First-principles data

Within HSE06, CsAuS$_{3}$ [#15] is found to have a mean distance from the Cs site to its 5 nearest neighbours of 3.656 Å.